Simulation summary

Compound	Space group	System	Method	Remark	Result
AuRhTe4	C2/m	-	r2SCAN+rVV10	-	electronic density of states at the Fermi level N(E_F) 0.33 per eV per atom
AuBa2GaRh	#129	-	r²SCAN	-	average Ba Bader charge 1.20 e; average Rh Bader charge -0.81 e; average Au Bader charge -1.34 e; average Ga Bader charge -0.24 e
TaSb3S8	R-3m	at 300 K	r2SCAN+rVV10	-	wavenumber below which modes carry 50% of the heat in a polycrystal with 100 nm grains 48 cm^-1; wavenumber below which modes carry 90% of the heat in a polycrystal with 100 nm grains 107 cm^-1
Ta2TiZr	#216	-	r²SCAN	-	shortest Ti–Ta bond length 2.92 Å; shortest Zr–Ta bond length 2.92 Å; shortest Zr–Ti bond length 2.92 Å
LaAgW2O8	I-4	-	r²SCAN	doubtful	orientationally averaged effective hole mass (harmonic average) 6.378 m₀
2H-WS2	P63/mmc	interstitial Si, in the growth that favours it most	r2SCAN+rVV10 with HSE06 band edges	-	defect formation energy at the valence band maximum (q = +2) 2.67 eV; defect formation energy at the valence band maximum (q = +1) 3.49 eV; defect formation energy at the valence band maximum (q = -1) 5.79 eV; defect formation energy at the valence band maximum (q = -2) 6.63 eV
Ca4Ga3In	#25	-	r²SCAN	-	CIE L* 80; colour parameter a* 3; CIELAB yellow-blue coordinate b* 2; CIELAB chroma C* 4
Au4NbZn3	#123	-	HISS	-	electronic density of states near the Fermi level (within about 0.2 eV) 0.344 states/eV per atom
EuO6RuTe	#163	-	r²SCAN	-	number of electrons in occupied 5d states per Eu atom 0.9; normalized first moment of the occupied Eu 5d projected density of states about E_F -5.15 eV; number of electrons in occupied 4f states per Eu atom 6.5; normalized first moment of the occupied Eu 4f projected density of states about E_F -0.65 eV; number of electrons in occupied 4d states per Ru atom 6.0; normalized first moment of the occupied Ru 4d projected density of states about E_F -3.33 eV
MgRh5Ta4	#123	-	r²SCAN	-	shortest Ta–Rh bond length 2.69 Å; shortest Mg–Rh bond length 2.73 Å
NdO6RuSr2	#225	-	GGA-PBEsol	doubtful	ΔE_f -2.47 eV per atom
CeO6Ra2Ru	#225	-	r²SCAN	-	formation energy relative to the convex hull 5 meV/atom; cohesive energy of the solid 5.71 eV per atom; D_calc 8.50 g/cc; formation energy with SOC -2.690 eV per atom
Pb4Sn11Te16W(20-1) slab	#139	-	r2SCAN+rVV10	-	surface energy γ 0.42 J/m2
BaCaPd	Pmma	-	r2SCAN+rVV10	-	interband ε_2 at 0.5 eV 60; interband ε_2 at 0.75 eV 42; interband ε_2 at 1 eV 30; interband ε_2 at 1.25 eV 25; interband ε_2 at 1.5 eV 17; interband ε_2 at 2 eV 9.6
CsIrTe2	#160	-	r2SCAN+rVV10	-	hole effective mass in the ab plane 0.87 m₀; hole effective mass along the c axis 4.0 m₀
antiperovskite ClNa3O(100) slab	-	terminated by a half-occupied layer of NaCl, with Na2O beneath	r²SCAN	-	surface energy γ 0.51 J/m2
Co2Fe	#15	-	HSE	-	calculated E_gap 0.00 eV
AlF5Ge	#71	-	r²SCAN	-	V/N 13.3 A^3/atom
Mo2RuS4(010) slab	#2	S-terminated, with MoS beneath	r²SCAN	-	surface energy γ 0.37 J/m2
LiSi2N3	Cmc21	-	r²SCAN	signs depend on the cell's orientation	electronic contribution to the Pockels coefficient r33 0.07 pm/V; electronic contribution to the Pockels coefficient r42 -0.14 pm/V; electronic contribution to the Pockels coefficient r23 -0.15 pm/V; electronic contribution to the Pockels coefficient r51 -0.33 pm/V; electronic contribution to the Pockels coefficient r13 -0.33 pm/V
YMgAlSe4	Imma	Ca on Y's site	r2SCAN+rVV10 with HSE06 band edges	further charges may be stable	charge-state transition level (−/0) referenced to the VBM 0.37 eV; charge-state transition level (−/0) under the CBM 1.03 eV
As2BaCa(0001) slab	#187	terminated by a half-occupied layer of Ba, with As beneath, from the bulk band edges	HSE	The ionisation energy lies outside the usual range, so it may be wrong	CBM depth below vacuum 0.94 eV
BiO6Y3	#148	-	M06-SX	-	calculated E_gap 4.07 eV
bartelkeite (PbFeGe3O7(OH)2·H2O)	-	calculated at 300 K	r2SCAN+U	-	phonon thermal conductivity in the a direction inside one 100 nm grain 2.0 W m⁻¹ K⁻¹; lattice thermal conductivity along the b axis within a single 100 nm grain 1.9 W m⁻¹ K⁻¹; κ_L along c in a single 100 nm grain 1.5 W m⁻¹ K⁻¹